Computed values

1. Rb4Au2SbP (Amm2): r2SCAN+rVV10 cell volume V 538.7 Å³, number of formula units Z 2, volume per atom 33.67 Å³